Simulation summary

* Zn₃BeSe₄ (I4̄2m): HSE06 lattice parameter along the a axis 5.565 Å, c-axis lattice parameter 11.09 Å, crystal density 5.039 g cm⁻³, ⟨d_NN⟩ 2.331 Å
* Sn₃Mg₄GeAs₈ (P1): HSE06 lattice parameter along the a axis 6.920 Å, b 7.278 Å, c-axis lattice parameter 8.530 Å, crystal density 4.350 g cm⁻³, ⟨d_NN⟩ 2.549 Å, shortest Ge nearest-neighbour distance 2.434 Å